DFT results

Calculations on the (010) facet of orthorhombic HfZrCu₃ (space group Cmcm, #63) (slab thickness = 12.6 Å) with r2SCAN+SOC yield a density of states within about 0.2 eV of the Fermi level of 0.521 states/eV per atom.

Calculations on Mg5Zr4 (space group I4/mmm) (+2% biaxial strain in the (110) plane, other dimensions held) with WC yield a density of states within about 0.2 eV of the Fermi level of 0.732 states/eV per atom.

Calculations on orthorhombic Zr₅Sb (space group Cmmm, #65) with MS2 yield a density of states within about 0.2 eV of the Fermi level of 1.111 states/eV per atom.

Calculations on rhombohedral VNbMoP₃ (space group R3, #146) with LDA yield a density of states within about 0.2 eV of the Fermi level of 0.482 states/eV per atom.

With SCAN, we obtain for tetragonal CaNiCuSi₂ (space group I-4m2, #119) a density of states within about 0.2 eV of the Fermi level of 0.465 states/eV per atom.

Calculations on hexagonal LaIr₃Pt₂ (space group P6/mmm, #191) with LDA yield a density of states within about 0.2 eV of the Fermi level of 0.826 states/eV per atom.

Calculations on tetragonal PtCu₂Ga (space group P4/mmm, #123) with LDA yield a density of states within about 0.2 eV of the Fermi level of 0.405 states/eV per atom and a mean Fermi velocity of 6.571 10⁵ m/s.

Calculations on trigonal NiRuF₆ (space group P312, #149) (uniaxial strain ε = -3% along [1-100]) with AM05 yield a density of states within about 0.2 eV of the Fermi level of 0.588 states/eV per atom, a spin polarisation near the Fermi level of -99.41 % and a largest spin moment on one atom of 1.641 μB.

Calculations on cubic Sr₂NiReO₆ (space group Fm-3m, #225) with LAK yield a density of states within about 0.2 eV of the Fermi level of 0.455 states/eV per atom, a spin polarisation near the Fermi level of 100 % and a largest spin moment on one atom of 1.734 μB.

With GGA-PBEsol, we obtain for tetragonal MnPdNiGa (space group I-4m2, #119) (+1% isotropic strain within the (001) plane) a density of states within about 0.2 eV of the Fermi level of 0.385 states/eV per atom, a mean Fermi velocity of 4.792 10⁵ m/s, a spin polarisation near the Fermi level of 3.43 %, a largest spin moment on one atom of 3.470 μB, a magnetocrystalline anisotropy (positive for an easy axis) of -0.107 meV/atom and a magnetocrystalline anisotropy per volume (positive for an easy axis) of -1.321 MJ/m³.

With WC, we obtain for tetragonal Mo₂NiSi₂ (space group P4/mbm, #127) a density of states within about 0.2 eV of the Fermi level of 0.621 states/eV per atom.

With HSE, we obtain for tetragonal PtPd₄Zn₅ (space group P4/mmm, #123) a density of states within about 0.2 eV of the Fermi level of 0.216 states/eV per atom.